{"formula": "BaScCu4", "sg": "P6/mmm", "xc": "PBE", "conventional cell volume (Z = 1) [Å³]": 122.9}